trigonal Cs2HfF6 (caesium hexafluorohafnate) (P-3m1)
functional: vdW-DF2
unit cell volume (9 atoms): 185.8 Å³
volume per atom: 20.65 Å³